Simulation summary

[r2SCAN meta-GGA] tetragonal YPaGe2O8 [I-4m2, no. 119]: calculated minimum direct band gap with spin-orbit coupling = 3.30 eV
[r2SCAN meta-GGA] α-LaS2 [P21/c], at 300 K: 50% quantile of the κL-weighted phonon frequency distribution = 55 cm-1, 90% quantile of the κL-weighted phonon frequency distribution = 134 cm-1
[DFT (PBEsol)] monoclinic PbZrO3 [P2_1/m, no. 11], -1.2% uniaxial strain along [010] (remark: doubtful): me* = 0.55 m_0
[PET-OMat-S (machine-learned potential)] tetragonal Y3PdAg2 [P4/mmm, no. 123]: lowest optical phonon frequency at Γ (imaginary shown as negative) = 55.96 cm-1
[self-consistent phonons (a learned potential corrected by r²SCAN, on DFT's structure as the potential relaxed it when warm)] tetragonal Ti4TaN5 [I4/m, no. 87], temperature: 300: minimum static SCPH frequency in the supercell at room temperature with a machine-learned potential corrected to r2SCAN = 98 cm-1, SCPH static frequency of the lowest cell-doubling phonon at room temperature with an r2SCAN-corrected MLIP = 105 cm-1, lowest static optical phonon frequency at Γ (SCPH, r²SCAN-corrected potential, 300 K) = 135 cm-1, degree of anharmonicity at room temperature with zero-point vibrations included (SCPH, ML potential corrected to r2SCAN) = 0.21, volume at room temperature from SCPH with an r2SCAN-corrected machine-learned potential = 9.83 Å³/atom, SCPH phonon free energy at room temperature using a machine-learned potential corrected to r2SCAN = 47.6 meV per atom
[r2SCAN meta-GGA] Gd6TeO12 [R-3]: net magnetic moment μ = 0.00 Bohr magnetons per atom
[mBEEF] orthorhombic LaTi2PdRh [Fmm2, no. 42]: volume = 20.1 Å³/atom
[r²SCAN+rVV10] monoclinic La2Cl5 [P2_1/m, no. 11], at 600 K: lattice thermal conductivity κL in the a direction = 0.93 W/mK, b-axis lattice thermal conductivity = 1.8 W/mK, c-axis phonon thermal conductivity kph = 1.1 W/mK
[r2SCAN meta-GGA] MoSi [P4/nmm], (100) surface, ending in MoSi over MoSi: E_vac − EF = 4.12 eV
[r2SCAN meta-GGA] PuRu2 [Fd-3m]: orbital-resolved DOS at EF for Pu 6d (eV⁻¹ per Pu atom) = 0.25, orbital-resolved DOS at EF for Pu 5f (eV⁻¹ per Pu atom) = 2.80, orbital-resolved DOS at EF for Ru 4d (eV⁻¹ per Ru atom) = 0.58
[HSE06 hybrid DFT] hexagonal KZnN [P6_3/mmc, no. 194]: calculated Eg = 0.78 eV
[PBEsol+DMFT] tetragonal Hf2MnIr2PtAl2 [P-4m2, no. 115]: long-time d-shell moment in the paramagnet (maximum over sites) = 0.217 Bohr magnetons, largest unscreened (instantaneous) d-shell local moment = 1.763 Bohr magnetons, mass enhancement factor = 1.089
[DFT (PBEsol)] tetragonal CdZn2STe2 [I-4m2, no. 119]: Debye temperature ΘD from the average sound velocity = 216.2 K
[HSE06 hybrid DFT] RhNbO4, slab cut parallel to the (001) plane, about 13 Å thick (on the ordered crystal's own axes), with S for the outermost O: electron affinity χ = 5.29 eV
[r²SCAN+U] triclinic Co2GeO3 [P-1, no. 2]: band gap pressure coefficient = -7.9 meV/GPa, calculated V(dE_g/dV) = 0.51 eV, calculated volume deformation potential of the minimum direct band gap = -0.17 eV, logarithmic derivative of the magnetic moment with respect to volume = 0.05, bulk modulus = 64.9 GPa
[DFT-LDA] Al5Se8, slab cut parallel to the (001) plane, about 10 Å thick, with S for the outermost Se: E_vac − EF = 5.76 eV
[r2SCAN meta-GGA] orthorhombic MnFe14Co [Cmmm, no. 65]: C44 = 42.9 GPa, C55 = 114 GPa, C66 = 118 GPa
[r²SCAN with spin–orbit coupling] tetragonal ordered PtCd0.5Zn0.5 [P4/mmm, no. 123] (remark: The undoped crystal's own electrons and holes change the coefficient by 10 μV/K or more up to 10²¹ per cm³ at 300 K, up to 10²¹ at 600 K and up to 10²¹ at 900 K, and the second set's often at heavier doping and lower temperature too. Those values hang on the overlap, and on giving electrons and holes the same relaxation time): Seebeck coefficient Sa of the undoped material at room temperature = 2 uV/K, Seebeck coefficient Sa of the undoped material at 600 K = 3 uV/K, Seebeck coefficient Sa of the undoped material at 900 K = 4 uV/K, Seebeck tensor component Scc at room temperature without doping = -2 uV/K, Seebeck tensor component Scc at 600 K without doping = -4 uV/K, Seebeck tensor component Scc at 900 K without doping = -6 uV/K
[HSE06 hybrid DFT] monoclinic Ba3MnSb2O9 [C2/c, no. 15], (001) surface, a half layer of Mn termination above O, from the bulk band edges: surface IP = 4.29 eV
[r2SCAN meta-GGA] Sc2Hf3TaN6 [C2/m]: 450 nm reflectance = 71 %, 550 nm reflectance = 86 %, 633 nm reflectance = 89 %, 650 nm reflectance = 89 %
[DFT (PBEsol)] tetragonal ScHfGa [P4/nmm, no. 129]: formation energy = -0.40 eV per atom
[r²SCAN+rVV10 and r²SCAN] Ba2GaSbO [P21/m]: conduction-band Fröhlich electron–phonon coupling constant = 0.610, polaron binding energy E_pol (electron) = 14 meV, electron polaron mass = 0.24 m_0, Fröhlich coupling constant α for holes = 0.945, polaronic binding energy of a hole = 21 meV, m* (hole polaron) = 0.58 m_0
[rSCAN] SnS [P21/m], +1% biaxial strain in the (001) plane: mh* (harmonic average over directions) = 0.184 m_0; vs expt.: unstrained SnS (orthorhombic, Pnma): hole mass 0.95 m_e (density-of-states)
[HSEsol] triclinic TlInP2Se6 [P-1, no. 2]: formation energy = -0.35 eV per atom